DFT results

FeTa4Si3 (space group I4/mcm, #140); r2SCAN; ΔHf: -0.55 eV atom⁻¹
Bi3In5 (space group Cmmm, #65); r²SCAN+rVV10; ΔHf: 0.08 eV atom⁻¹
HfMg2O4 (space group C2/m, #12); PBEsol; ΔHf: -3.05 eV atom⁻¹
RhAlNa2O4 (space group C2/m, #12); r2SCAN; ΔHf: -2.07 eV atom⁻¹